{"formula": "melt-quenched amorphous (SiO2)0.8(ZnO)0.2", "xc": "r²SCAN with HSE06's shift", "remark": "a learned potential made the glass", "theoretical Tauc optical gap [eV]": 5.215, "RI at 633 nm": 1.511}
{"formula": "melt-quenched amorphous As25Sb15Te35Se25", "xc": "r²SCAN with HSE06's shift", "remark": "a learned potential made the glass; this method failed a lab check: Tauc gap, between like materials", "theoretical Tauc optical gap [eV]": 0.935}
{"formula": "melt-quenched amorphous (Al2O3)0.546(CaO)0.319(P2O5)0.134", "xc": "r²SCAN with HSE06's shift", "remark": "a learned potential made the glass", "theoretical Tauc optical gap [eV]": 5.988, "RI at 633 nm": 1.627}
{"formula": "amorphous Ge43Se40S17", "xc": "r²SCAN with HSE06's shift", "remark": "a learned potential made the glass; this method failed a lab check: Tauc gap, between like materials", "theoretical Tauc optical gap [eV]": 1.16}
{"formula": "amorphous Ta79Ti11Lu10 oxide", "xc": "r²SCAN with HSE06's shift", "remark": "a learned potential made the glass", "theoretical Tauc optical gap [eV]": 4.555, "RI at 633 nm": 2.136}
{"formula": "amorphous Ge25In18Te57", "xc": "r²SCAN with HSE06's shift", "remark": "a learned potential made the glass; this method failed a lab check: Tauc gap, between like materials", "theoretical Tauc optical gap [eV]": 0.580}
{"formula": "amorphous La70Al23Hf7 oxynitride with 17% N", "xc": "r²SCAN with HSE06's shift", "remark": "a learned potential made the glass", "theoretical Tauc optical gap [eV]": 3.627, "RI at 633 nm": 2.129}
{"formula": "melt-quenched amorphous (Al2O3)0.705(SiO2)0.214(B2O3)0.08", "xc": "r²SCAN with HSE06's shift", "remark": "a learned potential made the glass", "theoretical Tauc optical gap [eV]": 5.963, "RI at 633 nm": 1.651}
{"formula": "melt-quenched amorphous Sn10Te75Se15", "xc": "r²SCAN with HSE06's shift", "remark": "a learned potential made the glass; this method failed a lab check: Tauc gap, between like materials", "theoretical Tauc optical gap [eV]": 0.504}
{"formula": "melt-quenched amorphous (Ta2O5)0.685(Y2O3)0.117(HfO2)0.198", "xc": "r²SCAN with HSE06's shift", "remark": "a learned potential made the glass", "theoretical Tauc optical gap [eV]": 4.809, "RI at 633 nm": 2.072}
{"formula": "amorphous Si37Hf34Al29 oxide", "xc": "r²SCAN with HSE06's shift", "remark": "a learned potential made the glass", "theoretical Tauc optical gap [eV]": 5.991, "RI at 633 nm": 1.736}
{"formula": "amorphous Al76Si24 oxynitride with 49% N", "xc": "r²SCAN with HSE06's shift", "remark": "a learned potential made the glass", "theoretical Tauc optical gap [eV]": 4.57, "RI at 633 nm": 1.872}